Calculated properties

Q: What does r²SCAN give for trigonal GaLaGe in #156?
A: The unit cell volume (Z = 1) is 71.22 Å³.